Cu2Ta [Fd-3m], (110) plane strained biaxially by +0.8% by r2SCAN meta-GGA → density of states within about 0.2 eV of the Fermi level 1.769 states/eV per atom, energy relative to the unstrained cell 1.196 meV/atom, mean in-plane stress, positive in tension 1.874 GPa
C11H15CuCl2N2O2 [P1] by DFT-LDA → calculated smallest direct gap 0.584 eV
ordered ZnSe0.2S0.8 [I-4m2] by r2SCAN meta-GGA (remark: signs depend on the cell's orientation) → piezoelectric stress coefficient (e15) -0.10 C/m², piezoelectric stress coefficient (e31) -0.10 C/m²
PdCdMgF6 [P-31c] by r2SCAN meta-GGA → field gradient Vzz (F) -7.77 ×10²¹ V/m², field gradient's asymmetry (F) 0.79
SnCoLa3 [Pm-3m], (111) plane strained biaxially by -1.6% by DFT-LDA → calculated band gap 0.00 eV
Zn4PbS3Te2 [I4/mmm] by r2SCAN meta-GGA → volume 21.7 Å³/atom
K2HgBr3Cl [Cm] by r2SCAN meta-GGA → mean electron effective mass 0.41 m_e
Cd2ZnWO6 [P21/c], +1.5% shear strain between [001] and [010] by GGA-PBEsol → hole mass (harmonic mean over directions) 0.686 m_e, energy relative to the unstrained cell 0.459 meV/atom, shear stress 0.858 GPa